Computed values

PBE run on Co1 Pd1 Pt1 (P3m1) finished: unit-cell volume = 42.59 Å³, number of formula units Z = 1, volume per atom = 14.20 Å³
r2SCAN run on ordered HgS0.8Te0.2 (I-4) finished: unit-cell volume (20 atoms) = 554.0 Å³
rev-vdW-DF2 run on C15 YFe2 finished: unit-cell volume (24 atoms) = 372.7 Å³
HSE06 run on Ga2 In1 P2 Sb1 (Cm) finished: unit-cell volume (Z = 4) = 597.9 Å³, volume per atom = 24.91 Å³